{"compound": "Ag3PdF7", "space_group": "Cm", "method": "r2SCAN", "unit cell volume [Å³]": 308.7, "number of formula units Z": 2}
{"compound": "InTe", "space_group": "Pnnm", "method": "PET-MAD-S 1.6 (machine-learned potential)", "remark": "doubtful: it relaxed to a cell whose proportions differ from the given one's by over 8%", "cell volume V (8 atoms) [Å³]": 262.7, "volume per atom [Å³]": 32.83}
{"compound": "orthorhombic NiGe", "space_group": "Pnma", "method": "PET-OMAD-S (machine-learned potential)", "unit cell volume [Å³]": 104.8, "number of formula units Z": 4, "volume per atom [Å³]": 13.10}
{"compound": "ZnAtO3(OH)", "space_group": "Cc", "method": "r2SCAN", "unit cell volume [Å³]": 397.3, "number of atoms in the cell": 28}
{"compound": "Heusler VMn2Al", "method": "PW91", "remark": "doubtful", "conventional cell volume (16 atoms) [Å³]": 197.1, "volume per atom [Å³]": 12.32}
{"compound": "ZnLaScCd", "space_group": "F-43m", "method": "HSE03", "conventional cell volume [Å³]": 401.0, "number of formula units Z": 4, "volume per atom [Å³]": 25.06}
{"compound": "InAlGa2O6", "space_group": "R3", "method": "SevenNet-l3i5 (machine-learned potential)", "unit cell volume (hexagonal axes) [Å³]": 314.2, "number of formula units Z": 3, "volume per atom [Å³]": 10.47}
{"compound": "GaAl2C", "space_group": "P6_3/mmc", "method": "r2SCAN", "conventional cell volume (8 atoms) [Å³]": 106.7}
{"compound": "AlGa2NAs2", "space_group": "Imm2", "method": "r2SCAN", "unit cell volume [Å³]": 216.5, "number of atoms in the cell": 12}
{"compound": "K2Pb2S3", "space_group": "C2/c", "method": "r2SCAN", "unit cell volume (Z = 4) [Å³]": 943.3}
{"compound": "ZrNbSn4S6Se6", "space_group": "P3m1", "method": "PBE+D3(BJ)", "unit-cell volume (18 atoms) [Å³]": 411.1}
{"compound": "Cd3Hg2S4Se", "space_group": "R3m", "method": "PET-OMat-S (machine-learned potential)", "cell volume V (hexagonal axes) [Å³]": 816.3, "number of formula units Z": 3, "volume per atom [Å³]": 27.21}
{"compound": "Mg2Pb2SbPAs2", "space_group": "P1", "method": "r2SCAN", "unit cell volume [Å³]": 480.7, "number of atoms in the cell": 16, "volume per atom [Å³]": 30.04}
{"compound": "Ba2LaNbO6", "space_group": "Amm2", "method": "MACE-MPA-0 (machine-learned potential)", "unit-cell volume (Z = 2) [Å³]": 367.6}
{"compound": "celestine (SrSO4)", "space_group": "Pnma", "method": "PBEsol", "unit cell volume (24 atoms) [Å³]": 304.9, "volume per atom [Å³]": 12.71}
{"compound": "TaWMoS6", "space_group": "Cm", "method": "r2SCAN+D3(BJ)", "unit cell volume [Å³]": 328.3, "number of atoms in the cell": 18}
{"compound": "Ag3AuAl4", "space_group": "I4mm", "method": "r2SCAN", "volume of the conventional unit cell [Å³]": 263.7, "number of atoms in the cell": 16}
{"compound": "BaSiH6", "space_group": "Fm-3m", "method": "PBEsol", "volume of the unit cell [Å³]": 546.0, "number of atoms in the cell": 32}
{"compound": "Zn6SeTe5", "space_group": "P3m1", "method": "Stillinger-Weber (force field)", "unit cell volume [Å³]": 328.6, "number of atoms in the cell": 12}
{"compound": "Ga5Al3N3Sb4As", "space_group": "P3m1", "method": "SevenNet-0 (machine-learned potential)", "conventional cell volume (Z = 1) [Å³]": 339.0}
{"compound": "BiSbSi2O7", "space_group": "C2", "method": "BEEF-vdW", "volume of the conventional unit cell [Å³]": 311.6, "number of formula units Z": 2}
{"compound": "CuAgIn4", "space_group": "I4/mcm", "method": "r2SCAN", "unit cell volume (24 atoms) [Å³]": 508.3}
{"compound": "NbS2", "space_group": "Cm", "method": "rVV10", "cell volume V (6 atoms) [Å³]": 120.1, "volume per atom [Å³]": 20.02}
{"compound": "BaInP", "space_group": "P4/nmm", "method": "PET-OMAD-S (machine-learned potential)", "volume of the conventional unit cell [Å³]": 192.2, "number of formula units Z": 2}